OFR2 predicts that HfVSn2S8 (P3m1) (no spin) (remark: doubtful: it includes the strain energy of another functional's geometry) has a ΔE with respect to the FM-initialized state of 252.6 meV per V atom.